At the r²SCAN level, InNi₂Pd (space group P4/mmm, tetragonal) (+2% biaxial strain in the (001) plane) shows a computed energy band gap of 0.00 eV.

According to r²SCAN, AlBa₄Zn₅ (space group I4mm, tetragonal) has a plasma energy of 1.32 eV, an rms band velocity at the Fermi level of 2.33 ×10⁵ m/s, a resistivity–mean free path product (ρλ) of 72.0 ×10⁻¹⁶ Ω m², a minimum plasma frequency of 1.25 eV, a plasma frequency along the direction where it is highest of 1.45 eV and an electrical resistivity times electron mean free path (ρ·λ) for transport along the best axis of 59.5 ×10⁻¹⁶ Ω m².

According to r²SCAN, TiTaGe2As2 (space group P4mm) has a Ti 3d projected DOS at the Fermi level (states/eV per Ti atom) of 0.48, a Ta 5d projected DOS at the Fermi level (states/eV per Ta atom) of 0.32, a Ge 4s projected DOS at the Fermi level (states/eV per Ge atom) of 0.010, a Ge 4p projected DOS at the Fermi level (states/eV per Ge atom) of 0.092, an As 4s projected DOS at the Fermi level (states/eV per As atom) of 0.009 and an As 4p projected DOS at the Fermi level (states/eV per As atom) of 0.14.

According to r²SCAN, Mo5SiB2 (space group I4/mcm) has a density of states at the Fermi energy of 0.57 per eV per atom.

According to r²SCAN, Ca₂Ge₄Ir₃Mg (space group P4̄m2, tetragonal) has a σ_abs/V for a small spherical nanoparticle in water at λ = 400–700 nm of 28 μm²/μm³ and a σ_abs/V for a small spherical nanoparticle in water at λ = 700–1350 nm of 4.9 μm²/μm³.

At the PET-OMat-S (machine-learned potential) level, EuAgSn3 (space group I4mm) shows a stiffness matrix element C11 of 44.70 GPa, a stiffness matrix element C12 of 55.89 GPa, a stiffness matrix element C13 of 37.13 GPa, a stiffness matrix element C33 of 65.14 GPa and a stiffness matrix element C44 of -0.38 GPa.

At the r2SCAN+rVV10 level, Pmmn Cu₃Al(100) grown on P2₁/m TiS₃(001) shows a shortest film–substrate distance of 2.28 angstrom and an interface dipole of -0.04 eV.

According to SCAN+rVV10, ScBiSe3 (space group P21/m) (remark: doubtful: it includes the strain energy of another functional's geometry) has an E_f of -1.09 eV atom⁻¹.

According to r²SCAN, BaWO4 (space group P21/m) has a density-of-states mass of conduction electrons of 1.6 m0, an effective density of states in the conduction band at 300 K of 5.2e+19 per cm³, an energy difference between the first and second conduction bands of 0.32 eV, a m_h* of 2.5 m0, a m*_DOS,h of 3.0 m0 and an effective DOS N_v (T = 300 K) of 1.3e+20 per cm³.

At the HSE06 level, La₂MgO₆Sn (space group P2₁/c, monoclinic) shows a magnetic moment per atom of 0.00 μB per atom.

At the r²SCAN level, Ni₂PdSe₂ (space group I4/mmm, tetragonal) shows a volume scaling exponent of the magnetic moment of 12.7 and a bulk modulus of 99.7 GPa.

At the r2SCAN+rVV10 level, C₁₁H₁₂ClNO₄ (space group P1̄, triclinic) shows a density-of-states mass of conduction electrons of 9.5 m0, an effective density of states in the conduction band at 300 K of 7.3e+20 per cm³, an energy difference between the first and second conduction bands of 0.05 eV, a m_h* of 18 m0, a m*_DOS,h of 10 m0 and an effective DOS N_v (T = 300 K) of 8.4e+20 per cm³.